DFT results

Crystal  Space group  Functional  Remark  top zone-centre optical mode [cm-1]
NaLiS  P4/nmm  DFT (PBEsol)  without LO-TO splitting  445
CoMn$_{5}$Si$_{6}$  Immm, #71  SevenNet-0 (machine-learned potential)  not the ground state; without LO-TO splitting  507